DFT results

Crystal; Symmetry; Theory; Unit cell volume [Å³]; Number of atoms in the cell
MgTe; F-43m; AM05; 275.8; 8